DFT results

FeCo2Pt, (100)-oriented slab, ca. 7 Å thick, outermost iron exchanged for copper | DFT-r2SCAN | WF 4.65 eV
I-42d MgGeAs2(100)/I-42d CdSnP2(100) heterointerface, lattice match 2 | r2SCAN+rVV10 with dielectric-dependent hybrid r2SCAN band edges (remark: not checked against measurements) | Ev(MgGeAs2) - Ev(CdSnP2) -0.03 eV | Ec(MgGeAs2) - Ec(CdSnP2) 0.37 eV